Calculated properties

CaCd2NpO6 (R3) / r²SCAN+U / Cd 4d electron count per atom (filled states) 9.9 / centre of gravity of the occupied Cd 4d states with respect to the top of the valence band -6.41 eV / Np 6d electron count per atom (filled states) 1.7 / centre of gravity of the occupied Np 6d states with respect to the top of the valence band -3.15 eV / Np 5f electron count per atom (filled states) 3.5 / centre of gravity of the occupied Np 5f states with respect to the top of the valence band -1.19 eV
SnMnCu$_{2}$Se$_{3}$S (No. 8) / r2SCAN / Sn 5p electron count per atom (filled states) 2.0 / Se 4p electron count per atom (filled states) 4.8 / centre of gravity of the occupied Se 4p states with respect to the top of the valence band -3.62 eV / S 3p electron count per atom (filled states) 4.8 / centre of gravity of the occupied S 3p states with respect to the top of the valence band -4.21 eV
C$_{14}$H$_{12}$Br$_{2}$HgN$_{2}$O$_{4}$ (No. 15) / r²SCAN+rVV10 / C 2p electron count per atom (filled states) 2.6 / centre of gravity of the occupied C 2p states with respect to the top of the valence band -4.90 eV / O 2p electron count per atom (filled states) 4.4 / centre of gravity of the occupied O 2p states with respect to the top of the valence band -3.46 eV / Br 4p electron count per atom (filled states) 5.6 / centre of gravity of the occupied Br 4p states with respect to the top of the valence band -0.81 eV
C$_{6}$H$_{4}$Cl$_{2}$CuN$_{2}$ (No. 14) / r²SCAN+rVV10 / H 1s electron count per atom (filled states) 0.7 / centre of gravity of the occupied H 1s states with respect to the top of the valence band -6.22 eV / Cl 3p electron count per atom (filled states) 5.6 / centre of gravity of the occupied Cl 3p states with respect to the top of the valence band -2.26 eV
CaBaSe$_{2}$ (No. 194) / r²SCAN+rVV10 / Ba 5p electron count per atom (filled states) 6.0 / centre of gravity of the occupied Ba 5p states with respect to the top of the valence band -12.44 eV / Se 4p electron count per atom (filled states) 5.4 / centre of gravity of the occupied Se 4p states with respect to the top of the valence band -1.42 eV
Pd$_{3}$Hf$_{2}$Mg (No. 123) / r2SCAN / Hf 5d electron count per atom (filled states) 2.9 / Hf 5d-band center vs. E$_{F}$ (occupied states) -2.94 eV / Pd 4d electron count per atom (filled states) 9.3 / Pd 4d-band center vs. E$_{F}$ (occupied states) -3.91 eV
C18H26N4NiO4 (P-1) / r²SCAN+rVV10 / C 2p electron count per atom (filled states) 2.8 / centre of gravity of the occupied C 2p states with respect to the top of the valence band -5.86 eV / O 2p electron count per atom (filled states) 4.7 / centre of gravity of the occupied O 2p states with respect to the top of the valence band -4.11 eV
PaLiAsN (No. 129) / r2SCAN / As 4p electron count per atom (filled states) 4.0 / centre of gravity of the occupied As 4p states with respect to the top of the valence band -2.07 eV / N 2p electron count per atom (filled states) 3.6 / centre of gravity of the occupied N 2p states with respect to the top of the valence band -4.02 eV
C$_{13}$H$_{12}$Cl$_{2}$O$_{5}$ (No. 4) / r²SCAN+rVV10 / Cl 3p electron count per atom (filled states) 5.1 / centre of gravity of the occupied Cl 3p states with respect to the top of the valence band -3.04 eV
GaBaSb (No. 156) / r²SCAN+rVV10 / Ba 5p electron count per atom (filled states) 5.9 / centre of gravity of the occupied Ba 5p states with respect to the top of the valence band -13.87 eV / Ga 4s electron count per atom (filled states) 1.5 / centre of gravity of the occupied Ga 4s states with respect to the top of the valence band -5.74 eV / Ga 4p electron count per atom (filled states) 2.3 / Sb 5s electron count per atom (filled states) 1.6
AlCu$_{3}$Y$_{2}$ (No. 69) / r2SCAN / Y 4d electron count per atom (filled states) 2.1 / Y 4d-band center vs. E$_{F}$ (occupied states) -2.18 eV / Cu 3d electron count per atom (filled states) 9.7 / Cu 3d-band center vs. E$_{F}$ (occupied states) -3.18 eV / Al 3p electron count per atom (filled states) 2.7 / Al 3p-band center vs. E$_{F}$ (occupied states) -2.13 eV
C$_{5}$H$_{6}$N$_{2}$OSe (No. 14) / r²SCAN+rVV10 / N 2p electron count per atom (filled states) 3.4 / centre of gravity of the occupied N 2p states with respect to the top of the valence band -7.03 eV / Se 4p electron count per atom (filled states) 4.3 / centre of gravity of the occupied Se 4p states with respect to the top of the valence band -1.32 eV
Ca3Ag2Zn (P4/mmm) / r2SCAN / Ag 4d electron count per atom (filled states) 9.9 / Ag 4d-band center vs. E$_{F}$ (occupied states) -5.01 eV / Zn 3d electron count per atom (filled states) 10 / Zn 3d-band center vs. E$_{F}$ (occupied states) -7.19 eV
GaFeIr$_{2}$ (No. 139) / r2SCAN / Ir 5d electron count per atom (filled states) 8.1 / Ir 5d-band center vs. E$_{F}$ (occupied states) -3.68 eV / Fe 3d electron count per atom (filled states) 6.4 / Fe 3d-band center vs. E$_{F}$ (occupied states) -4.43 eV / Ga 4s electron count per atom (filled states) 1.2 / Ga 4s-band center vs. E$_{F}$ (occupied states) -8.58 eV
Zn$_{2}$TeO$_{3}$Cl$_{2}$ (No. 56) / r²SCAN+rVV10 / Zn 3d electron count per atom (filled states) 9.9 / centre of gravity of the occupied Zn 3d states with respect to the top of the valence band -4.55 eV / Te 5s electron count per atom (filled states) 1.4 / centre of gravity of the occupied Te 5s states with respect to the top of the valence band -8.22 eV / Te 5p electron count per atom (filled states) 1.9 / centre of gravity of the occupied Te 5p states with respect to the top of the valence band -4.12 eV
In$_{6}$Ca$_{5}$ (No. 71) / r2SCAN / In 5s electron count per atom (filled states) 1.5 / In 5s-band center vs. E$_{F}$ (occupied states) -5.21 eV / In 5p electron count per atom (filled states) 2.6 / In 5p-band center vs. E$_{F}$ (occupied states) -1.68 eV
C$_{3}$H$_{5}$ClN$_{2}$O (No. 14) / r²SCAN+rVV10 / C 2p electron count per atom (filled states) 2.7 / centre of gravity of the occupied C 2p states with respect to the top of the valence band -5.00 eV / H 1s electron count per atom (filled states) 0.6 / centre of gravity of the occupied H 1s states with respect to the top of the valence band -6.92 eV / O 2p electron count per atom (filled states) 4.5 / centre of gravity of the occupied O 2p states with respect to the top of the valence band -4.27 eV
Gd$_{2}$CN$_{3}$Cl (No. 65) / r2SCAN / N 2p electron count per atom (filled states) 3.9 / centre of gravity of the occupied N 2p states with respect to the top of the valence band -3.44 eV / Cl 3p electron count per atom (filled states) 5.5 / centre of gravity of the occupied Cl 3p states with respect to the top of the valence band -4.01 eV
LiAcPd2Ge2 (P-3m1) / r2SCAN / Ge 4s electron count per atom (filled states) 1.4 / Ge 4s-band center vs. E$_{F}$ (occupied states) -8.84 eV / Ge 4p electron count per atom (filled states) 3.0 / Ge 4p-band center vs. E$_{F}$ (occupied states) -2.92 eV
UAsTe (No. 139) / r2SCAN / U 6d electron count per atom (filled states) 2.5 / U 5f electron count per atom (filled states) 3.0 / U 5f-band center vs. E$_{F}$ (occupied states) -0.60 eV / As 4s electron count per atom (filled states) 1.6 / As 4s-band center vs. E$_{F}$ (occupied states) -10.77 eV / As 4p electron count per atom (filled states) 3.2
WSe$_{4}$At (No. 2) / r²SCAN+rVV10 / W 5d electron count per atom (filled states) 4.9 / centre of gravity of the occupied W 5d states with respect to the top of the valence band -3.05 eV / Se 4p electron count per atom (filled states) 4.1 / centre of gravity of the occupied Se 4p states with respect to the top of the valence band -3.39 eV / At 6p electron count per atom (filled states) 5.2 / centre of gravity of the occupied At 6p states with respect to the top of the valence band -1.23 eV
TmCu2In (Fm-3m) / r2SCAN / In 5p electron count per atom (filled states) 2.7 / In 5p-band center vs. E$_{F}$ (occupied states) -2.75 eV
LuRuB4 (Pbam) / r2SCAN / B 2p electron count per atom (filled states) 2.5 / B 2p-band center vs. E$_{F}$ (occupied states) -5.06 eV
InZn$_{4}$Ba$_{5}$ (No. 123) / r2SCAN / In 5p electron count per atom (filled states) 2.7 / In 5p-band center vs. E$_{F}$ (occupied states) -0.95 eV